When Cs2LiLaI6 (space group Fm-3m) is calculated with DFT (PBEsol), the volume of the conventional unit cell is 1732 Å³ and the number of atoms in the cell is 40.